Computed values

CsLaCdS3 (cesium lanthanum cadmium sulfide) (Cmcm, #63) by a learned potential, harmonic, at constant volume, on a structure that the potential relaxed and DFT didn't => constant-volume heat capacity C_V at 298 K (MLIP, harmonic approximation) 141.0 J/(mol K)
Sc-Zr-Fe compound ScZrFe (C2/m, #12) by DFT (r2SCAN) => energy above hull (E_hull) 134 meV/atom, cohesive energy 4.77 eV/atom, DOS at E_F 0.82 per eV per atom, bare Sommerfeld coefficient 5.76 mJ/(mol K²), theoretical density 5.37 g/cm^3
La-Ag-Al compound LaAg8Al4 (I4/mcm, #140), element: La by a learned potential, harmonic, on a structure that the potential relaxed and DFT didn't => upper edge divided by lower edge of the lowest-frequency gap in the phonon spectrum computed with a machine-learning force field (1 without a gap) 1.05, ZPE (MLIP) 27.3 meV/atom, S_vib (298 K, MLIP) 494 J/(mol K), average vibrational frequency of La from a machine-learning potential 76 1/cm, √⟨u²⟩ per Cartesian direction for La at T = 298 K (machine-learned force field) 0.109 Å
ZnRh2O5 (zinc rhodium oxide) (Pmn21, #31) by PET-OMat, harmonic, at constant volume, on a structure that the potential relaxed and DFT didn't => constant-volume heat capacity C_V at 298 K (MLIP, harmonic approximation) 148.8 J/(mol K)